Calculated properties

DFT-r2SCAN predicts that KO8P2Sb (space group C2/m) has a conventional cell volume (24 atoms) of 339.6 Å³.

r²SCAN+rVV10 predicts that CdO6TeTi (space group P312) has a volume of the unit cell (9 atoms) of 109.5 Å³.

DFT-r2SCAN gives C3Hf12N12Sr (space group C2/m) a unit cell volume of 771.1 Å³ and a number of atoms in the cell of 56.

r²SCAN+rVV10 gives Bi2La5Si2 (space group Cmce) a unit cell volume (Z = 4) of 1113 Å³ and a volume per atom of 30.93 Å³.

PET-OMAD-S (machine-learned potential) predicts that Hf3Ni4Sn4Zr (space group P-43m) has a volume of the conventional unit cell of 221.4 Å³ and a number of formula units Z of 1.

optB88-vdW predicts that InLu3P (space group Pm-3m) has a conventional cell volume of 130.8 Å³ and a number of formula units Z of 1.

DFT-PBEsol predicts that Cu (space group Fm-3m) has a cell volume V (4 atoms) of 45.80 Å³.

DFT-HSE06 predicts that ordered Mg0.25Zn0.75Co (space group P4/mmm) has a cell volume of 107.7 Å³ and a number of atoms in the cell of 8.

r²SCAN+rVV10 predicts that SbSiSe4 (space group C2/c) has a unit cell volume of 1420 Å³ and a number of atoms in the cell of 48.

DFT-PBEsol gives Ca4Co (space group Pm-3m) a unit cell volume (5 atoms) of 161.3 Å³ and a volume per atom of 32.25 Å³.

PET-MAD-S 1.6 (machine-learned potential) predicts that BaMg4La (space group F-43m) has a unit cell volume of 746.8 Å³ and a number of formula units Z of 4.

DFT-PBE gives GeSnTe2 (space group P4/mmm) a conventional cell volume of 122.0 Å³ and a number of formula units Z of 1.

DFT-r2SCAN gives C2Nb2Zr (space group Immm) a unit cell volume (Z = 2) of 141.7 Å³ and a volume per atom of 14.17 Å³.

r²SCAN+D3(BJ) gives S8TiZr3 (space group R-3m) a unit cell volume (hexagonal axes) of 806.6 Å³ and a number of formula units Z of 3.

DFT-PBEsol predicts that CdS7Zn6 (space group R3m) has a cell volume (hexagonal axes, 42 atoms) of 837.2 Å³.

SevenNet-0 (machine-learned potential) predicts that cubic cobalt diselenide (space group Pa-3) has a unit cell volume (12 atoms) of 200.6 Å³.

DFT-PBEsol gives Fe6IrNb (space group P4/mmm) a unit cell volume of 97.94 Å³ and a number of formula units Z of 1.

DFT (LDA) gives ordered Zr0.75Ti0.25O2 (space group P-43m) a cell volume (12 atoms) of 124.7 Å³ and a volume per atom of 10.39 Å³.

rev-vdW-DF2 predicts that VMoS2Se2 (space group Cm) has a cell volume (12 atoms) of 225.5 Å³.

MACE-MPA-0 (machine-learned potential) gives As4CdGe2Mn (space group I-4) a volume of the unit cell of 402.4 Å³, a number of atoms in the cell of 16 and a volume per atom of 25.15 Å³.

MACE-MPA-0 (machine-learned potential) gives PdCo2B (space group Pnma) a cell volume of 169.2 Å³ and a number of atoms in the cell of 16.

vdW-DF-cx predicts that gallium selenide (GaSe) (space group Pa-3) has a unit cell volume (16 atoms) of 361.3 Å³ and a volume per atom of 22.58 Å³.

DFT (LDA) gives AlNiScZn (space group F-43m) a conventional cell volume of 222.4 Å³ and a number of formula units Z of 4.

DFT (LDA) predicts that Hg3MgSSe3 (space group Pm) has a cell volume of 212.6 Å³ and a number of formula units Z of 1.

DFT-PBE gives C15 LaOs2 (space group Fd-3m) a volume of the unit cell (Z = 8) of 466.1 Å³.

EAM (force field) gives Ag5Cu2 (space group I4/mmm) a conventional cell volume (Z = 2) of 221.4 Å³.

DFT-PBEsol gives titanium diselenide (TiSe2) (space group Fd-3m) a unit cell volume of 1014 Å³, a number of formula units Z of 16 and a volume per atom of 21.12 Å³.

DFT-r2SCAN predicts that Ag2CdSiTe4 (space group I-42m) has a cell volume of 505.1 Å³ and a number of formula units Z of 2.

PET-OMat-S (machine-learned potential) predicts that Ir3Se2Te4 (space group C2/m) has a unit cell volume (18 atoms) of 414.6 Å³.

r²SCAN+U predicts that cobalt fluoride (CoF2) (space group P-31m) has a unit cell volume of 103.0 Å³ and a number of atoms in the cell of 9.

DFT-r2SCAN predicts that cubic STO has a volume of the unit cell of 59.64 Å³, a number of atoms in the cell of 5 and a volume per atom of 11.93 Å³.

DFT-PBEsol gives Al5As4Bi3In2 (space group R3m) a unit-cell volume (hexagonal axes, 42 atoms) of 1178 Å³.